Calculated properties

Pb2 S1 Se1 [P4/mmm, no. 123] by PBEsol → cell volume V 108.6 Å³, number of formula units Z 1
Al1 Ga1 Sb2 [R3m, no. 160] by PET-OMAD-S (machine-learned potential) → cell volume V (hexagonal axes) 346.0 Å³, number of formula units Z 3
Pt1 Ru1 Ti4 [P4/mmm, no. 123] by r²SCAN → cell volume V (Z = 1) 93.09 Å³
beryllium carbonate (BeCO$_3$) [Ama2, no. 40] by HSE06 → cell volume V (20 atoms) 207.2 Å³
Hg11 Mg4 Mn1 Se16 [I$\bar{4}$2m, no. 121] by r2SCAN+rVV10 → cell volume V (Z = 2) 1788 Å³
Cu4 Sn3 Ti2 [P3m1, no. 156] by r²SCAN → cell volume V 160.4 Å³, number of atoms in the cell 9
Co2 Fe2 Ni7 Pt1 [Pmm2, no. 25] by PBE → cell volume V (12 atoms) 137.5 Å³, volume per atom 11.46 Å³
Li1 Nb7 O12 [P2$_1$/c, no. 14] by r2SCANh → cell volume V 1007 Å³, number of atoms in the cell 80